First-principles data

Compound, Space group, Functional, Result
In2Bi2As3Br3, Cm, PBE+D3(BJ), unit cell volume (Z = 2) 578.4 Å³
Al4SbP3, P-43m, GGA-PBEsol, cell volume V (8 atoms) 179.0 Å³
SrPdGe3, Fmm2, SevenNet-l3i5 (machine-learned potential), volume of the unit cell 426.3 Å³; number of formula units Z 4
TlIO3 (thallium(I) iodate), R3m, GGA-PBEsol, unit-cell volume (hexagonal axes) 262.5 Å³; number of atoms in the cell 15
Nb3Ru, Cmcm, r²SCAN, cell volume 267.2 Å³; number of formula units Z 4; volume per atom 16.70 Å³
HfNbCPb, P-3m1, GGA-PBEsol, conventional cell volume 134.4 Å³; number of formula units Z 2
barium bismuth oxide Ba3Bi2O6, I4/mmm, MACE-MPA-0 (machine-learned potential), unit cell volume 439.1 Å³; number of formula units Z 2; volume per atom 19.96 Å³
In2PAs, Cm, PET-OMAD-S (machine-learned potential), unit cell volume (24 atoms) 642.5 Å³
aluminum tantalum carbide AlTaC2, R-3m, GGA-PBE, volume of the unit cell (hexagonal axes) 126.6 Å³; number of formula units Z 3
scandium chromium molybdenum nitride Sc2CrMoN4, C2, r²SCAN, cell volume (Z = 4) 332.8 Å³
neptunium rhodium germanide NpRhGe, Pnma, GGA-PBE, conventional cell volume (Z = 4) 226.1 Å³; volume per atom 18.84 Å³
lanthanum silver copper arsenide La2AgCuAs4, P-4m2, GGA-PBE, volume of the unit cell 175.8 Å³; number of atoms in the cell 8; volume per atom 21.98 Å³
Zn3AsBr3, Pm, r²SCAN, unit cell volume 192.4 Å³; number of atoms in the cell 7; volume per atom 27.48 Å³
MnNiAl2 intermetallic, P4/mmm, GGA-PBE, unit cell volume 50.38 Å³; number of atoms in the cell 4
D022 HfAl3, I4/mmm, r²SCAN, volume of the conventional unit cell (Z = 2) 136.2 Å³; volume per atom 17.02 Å³
scandium indium nitride ScInN2, R3m, r²SCAN, unit cell volume (hexagonal axes) 360.1 Å³; number of formula units Z 6; volume per atom 15.01 Å³